According to HSE06+SOC, mobile electrons in Al3LaSrO7 in Cmm2, #35 has a peak relaxation-time-normalized power factor at 300 K with S at least 100 μV K⁻¹ in absolute value of 2.8 ×10¹⁰ W/(m K² s).
At the r2SCAN+SOC level, electrons in HoAgSn in P63mc (remark: The undoped crystal's own electrons and holes change the coefficient by 10 μV/K or more up to 10²¹ per cm³ at 300 K, up to 10²¹ at 600 K and up to 10²¹ at 900 K, and the second set's often at heavier doping and lower temperature too. Those values hang on the overlap, and on giving electrons and holes the same relaxation time. r2SCAN can close a real gap. In the DFT code and without spin-orbit coupling, HSE06 gives these bands no gap) shows a peak thermoelectric power factor per relaxation time at 300 K of 1.8 ×10¹⁰ W/(m K² s), a peak thermoelectric power factor per relaxation time at 600 K of 6.8 ×10¹⁰ W/(m K² s) and a peak thermoelectric power factor per relaxation time at 900 K of 13 ×10¹⁰ W/(m K² s).
According to HSE06+SOC, mobile electrons in Mg3CaO4 in Pmmm, #47 has a peak thermoelectric power factor per relaxation time at 300 K of 2.5 ×10¹⁰ W/(m K² s), a peak thermoelectric power factor per relaxation time at 600 K of 6.9 ×10¹⁰ W/(m K² s) and a peak thermoelectric power factor per relaxation time at 900 K of 12 ×10¹⁰ W/(m K² s).
According to r2SCAN+SOC, free holes in monoclinic YO2H has a peak thermoelectric power factor per relaxation time at 300 K of 8.8 ×10¹⁰ W/(m K² s), a peak thermoelectric power factor per relaxation time at 600 K of 20 ×10¹⁰ W/(m K² s) and a peak thermoelectric power factor per relaxation time at 900 K of 37 ×10¹⁰ W/(m K² s).
According to r2SCAN+SOC, holes in BaAg2SiTe3S in Cm (remark: The undoped crystal's own electrons and holes change the coefficient by 10 μV/K or more up to 10¹⁸ per cm³ at 900 K, and the second set's often at heavier doping and lower temperature too. Those values hang on the gap, and on giving electrons and holes the same relaxation time. r2SCAN usually makes a gap too narrow. HSE06 gives these bands a gap of 1.28 eV) has a peak thermoelectric power factor per relaxation time at 300 K of 4.5 ×10¹⁰ W/(m K² s), a peak thermoelectric power factor per relaxation time at 600 K of 14 ×10¹⁰ W/(m K² s) and a peak thermoelectric power factor per relaxation time at 900 K of 23 ×10¹⁰ W/(m K² s).
At the HSE06+SOC level, holes in orthorhombic CsPbBr3 in Pnma shows a peak thermoelectric power factor per relaxation time at 300 K of 11 ×10¹⁰ W/(m K² s), a peak thermoelectric power factor per relaxation time at 600 K of 17 ×10¹⁰ W/(m K² s) and a peak thermoelectric power factor per relaxation time at 900 K of 19 ×10¹⁰ W/(m K² s).
According to r2SCAN+SOC, mobile electrons in Cd2BaLi2Ge2 in R-3m, #166 (remark: The undoped crystal's own electrons and holes change the coefficient by 10 μV/K or more up to 10²¹ per cm³ at 300 K, up to 10²¹ at 600 K and up to 10²¹ at 900 K, and the second set's often at heavier doping and lower temperature too. Those values hang on the overlap, and on giving electrons and holes the same relaxation time. r2SCAN can close a real gap. HSE06 gives these bands no gap) has a peak thermoelectric power factor per relaxation time at 600 K of 3.3 ×10¹⁰ W/(m K² s) and a peak thermoelectric power factor per relaxation time at 900 K of 3.8 ×10¹⁰ W/(m K² s).
According to HSE06+SOC, holes in Mg2Cd3Se5 in I-4m2 has a peak thermoelectric power factor per relaxation time at 300 K of 5.9 ×10¹⁰ W/(m K² s), a peak thermoelectric power factor per relaxation time at 600 K of 17 ×10¹⁰ W/(m K² s) and a peak thermoelectric power factor per relaxation time at 900 K of 32 ×10¹⁰ W/(m K² s).
At the HSE06+SOC level, mobile electrons in topaz-type Al2GeO4F2 shows a peak thermoelectric power factor per relaxation time at 600 K of 7.7 ×10¹⁰ W/(m K² s) and a peak thermoelectric power factor per relaxation time at 900 K of 14 ×10¹⁰ W/(m K² s).
According to r2SCAN+SOC, free holes in ordered Ba0.5Sr0.5AgSF in P4mm, #99 has a peak thermoelectric power factor per relaxation time at 300 K of 15 ×10¹⁰ W/(m K² s), a peak thermoelectric power factor per relaxation time at 600 K of 26 ×10¹⁰ W/(m K² s) and a peak thermoelectric power factor per relaxation time at 900 K of 33 ×10¹⁰ W/(m K² s).
At the HSE06+SOC level, free holes in InScF6 in R-3, #148 (remark: The holes are so heavy that they may hop rather than move in bands, which the calculation assumes) shows a peak thermoelectric power factor per relaxation time at 300 K of 17 ×10¹⁰ W/(m K² s), a peak thermoelectric power factor per relaxation time at 600 K of 16 ×10¹⁰ W/(m K² s) and a peak thermoelectric power factor per relaxation time at 900 K of 15 ×10¹⁰ W/(m K² s).
According to HSE06+SOC, holes in AgZnPS4 in I-4 has a peak relaxation-time-normalized power factor at 300 K with S at least 100 μV K⁻¹ in absolute value of 12 ×10¹⁰ W/(m K² s).
At the r2SCAN+SOC level, free holes in Sc2Se3 in R-3, #148 (remark: The undoped crystal's own electrons and holes change the coefficient by 10 μV/K or more up to 10¹⁸ per cm³ at 900 K, and the second set's often at heavier doping and lower temperature too. Those values hang on the gap, and on giving electrons and holes the same relaxation time. r2SCAN usually makes a gap too narrow. HSE06 gives these bands a gap of 1.68 eV) shows a peak relaxation-time-normalized power factor at 300 K with S at least 100 μV K⁻¹ in absolute value of 4.3 ×10¹⁰ W/(m K² s).
According to HSE06+SOC, mobile electrons in Bi2AlLiRb2 in Ibam, #72 has a peak thermoelectric power factor per relaxation time at 300 K of 21 ×10¹⁰ W/(m K² s), a peak thermoelectric power factor per relaxation time at 600 K of 44 ×10¹⁰ W/(m K² s) and a peak thermoelectric power factor per relaxation time at 900 K of 59 ×10¹⁰ W/(m K² s).
According to HSE06+SOC, free holes in ZrGeO4 in I4_1/amd, #141 has a peak thermoelectric power factor per relaxation time at 300 K of 28 ×10¹⁰ W/(m K² s), a peak thermoelectric power factor per relaxation time at 600 K of 54 ×10¹⁰ W/(m K² s) and a peak thermoelectric power factor per relaxation time at 900 K of 65 ×10¹⁰ W/(m K² s).
At the HSE06+SOC level, free holes in SnPb3Te4 in P4/mmm, #123 shows a peak thermoelectric power factor per relaxation time at 300 K of 30 ×10¹⁰ W/(m K² s), a peak thermoelectric power factor per relaxation time at 600 K of 68 ×10¹⁰ W/(m K² s) and a peak thermoelectric power factor per relaxation time at 900 K of 100 ×10¹⁰ W/(m K² s).
According to r2SCAN+SOC, free holes in BiLiF6 in R-3, #148 (remark: The holes are so heavy that they may hop rather than move in bands, which the calculation assumes) has a peak thermoelectric power factor per relaxation time at 300 K of 16 ×10¹⁰ W/(m K² s), a peak thermoelectric power factor per relaxation time at 600 K of 14 ×10¹⁰ W/(m K² s) and a peak thermoelectric power factor per relaxation time at 900 K of 12 ×10¹⁰ W/(m K² s).
At the r2SCAN+SOC level, mobile electrons in PbRb2O3 in Cmc2_1, #36 shows a peak thermoelectric power factor per relaxation time at 300 K of 2.9 ×10¹⁰ W/(m K² s), a peak thermoelectric power factor per relaxation time at 600 K of 7.8 ×10¹⁰ W/(m K² s) and a peak thermoelectric power factor per relaxation time at 900 K of 13 ×10¹⁰ W/(m K² s).
According to HSE06+SOC, mobile electrons in SnZnSbAs in Cc, #9 has a peak relaxation-time-normalized power factor at 300 K with S at least 100 μV K⁻¹ in absolute value of 0.75 ×10¹⁰ W/(m K² s) and a peak relaxation-time-normalized power factor at 600 K with S at least 100 μV K⁻¹ in absolute value of 29 ×10¹⁰ W/(m K² s).
According to r2SCAN+SOC, holes in Au2P3 in C2/m (remark: The undoped crystal's own electrons and holes change the coefficient by 10 μV/K or more up to 10²⁰ per cm³ at 300 K, up to 10²⁰ at 600 K and up to 10²⁰ at 900 K, and the second set's often at heavier doping and lower temperature too. Those values hang on the overlap, and on giving electrons and holes the same relaxation time. r2SCAN can close a real gap. HSE06 gives these bands no gap) has a peak thermoelectric power factor per relaxation time at 300 K of 6.4 ×10¹⁰ W/(m K² s), a peak thermoelectric power factor per relaxation time at 600 K of 17 ×10¹⁰ W/(m K² s) and a peak thermoelectric power factor per relaxation time at 900 K of 26 ×10¹⁰ W/(m K² s).
According to HSE06+SOC, free holes in TiCaTeO6 in P-31c, #163 (remark: The holes are so heavy that they may hop rather than move in bands, which the calculation assumes) has a peak thermoelectric power factor per relaxation time at 300 K of 18 ×10¹⁰ W/(m K² s), a peak thermoelectric power factor per relaxation time at 600 K of 19 ×10¹⁰ W/(m K² s) and a peak thermoelectric power factor per relaxation time at 900 K of 18 ×10¹⁰ W/(m K² s).
At the HSE06+SOC level, free holes in Al3LaCaO7 in P2_1, #4 (remark: The holes are so heavy that they may hop rather than move in bands, which the calculation assumes) shows a peak thermoelectric power factor per relaxation time at 300 K of 6.8 ×10¹⁰ W/(m K² s), a peak thermoelectric power factor per relaxation time at 600 K of 9.5 ×10¹⁰ W/(m K² s) and a peak thermoelectric power factor per relaxation time at 900 K of 10 ×10¹⁰ W/(m K² s).
According to HSE06+SOC, free holes in WSc6O12 in R-3, #148 has a peak thermoelectric power factor per relaxation time at 300 K of 14 ×10¹⁰ W/(m K² s), a peak thermoelectric power factor per relaxation time at 600 K of 23 ×10¹⁰ W/(m K² s) and a peak thermoelectric power factor per relaxation time at 900 K of 26 ×10¹⁰ W/(m K² s).
At the r2SCAN+SOC level, mobile electrons in Tm2O2S in P-3m1, #164 shows a peak thermoelectric power factor per relaxation time at 300 K of 7.2 ×10¹⁰ W/(m K² s), a peak thermoelectric power factor per relaxation time at 600 K of 23 ×10¹⁰ W/(m K² s) and a peak thermoelectric power factor per relaxation time at 900 K of 44 ×10¹⁰ W/(m K² s).
At the r2SCAN+SOC level, free holes in Se in C222_1, #20 shows a peak thermoelectric power factor per relaxation time at 300 K of 21 ×10¹⁰ W/(m K² s), a peak thermoelectric power factor per relaxation time at 600 K of 52 ×10¹⁰ W/(m K² s) and a peak thermoelectric power factor per relaxation time at 900 K of 71 ×10¹⁰ W/(m K² s).
At the r2SCAN+SOC level, free holes in Mg2CaF6 in C2/m, #12 (remark: The holes are so heavy that they may hop rather than move in bands, which the calculation assumes) shows a peak thermoelectric power factor per relaxation time at 300 K of 13 ×10¹⁰ W/(m K² s), a peak thermoelectric power factor per relaxation time at 600 K of 13 ×10¹⁰ W/(m K² s) and a peak thermoelectric power factor per relaxation time at 900 K of 13 ×10¹⁰ W/(m K² s).
According to r2SCAN+SOC, mobile electrons in BeLiN in P2_1/c, #14 has a peak relaxation-time-normalized power factor at 900 K with S at least 100 μV K⁻¹ in absolute value of 18 ×10¹⁰ W/(m K² s).
According to r2SCAN+SOC, free holes in PtRb3H5 in P4/mbm, #127 has a peak thermoelectric power factor per relaxation time at 300 K of 4.2 ×10¹⁰ W/(m K² s) and a peak thermoelectric power factor per relaxation time at 600 K of 8.7 ×10¹⁰ W/(m K² s).
At the r2SCAN+SOC level, free holes in KBe2BO3F2 in R-3c, #167 shows a peak thermoelectric power factor per relaxation time at 300 K of 15 ×10¹⁰ W/(m K² s), a peak thermoelectric power factor per relaxation time at 600 K of 22 ×10¹⁰ W/(m K² s) and a peak thermoelectric power factor per relaxation time at 900 K of 25 ×10¹⁰ W/(m K² s).
According to r2SCAN+SOC, mobile electrons in ZrMg2O4 in C2/m, #12 has a peak relaxation-time-normalized power factor at 300 K with S at least 100 μV K⁻¹ in absolute value of 5.1 ×10¹⁰ W/(m K² s).
At the r2SCAN+SOC level, electrons in K2CdCr2O8·2H2O in P-1 shows a peak thermoelectric power factor per relaxation time at 300 K of 8.6 ×10¹⁰ W/(m K² s), a peak thermoelectric power factor per relaxation time at 600 K of 9.5 ×10¹⁰ W/(m K² s) and a peak thermoelectric power factor per relaxation time at 900 K of 8.8 ×10¹⁰ W/(m K² s).
At the r2SCAN+SOC level, mobile electrons in W2Li2O7 in P-1, #2 (remark: The electrons are so heavy that they may hop rather than move in bands, which the calculation assumes) shows a peak thermoelectric power factor per relaxation time at 300 K of 3.6 ×10¹⁰ W/(m K² s), a peak thermoelectric power factor per relaxation time at 600 K of 3.5 ×10¹⁰ W/(m K² s) and a peak thermoelectric power factor per relaxation time at 900 K of 3.3 ×10¹⁰ W/(m K² s).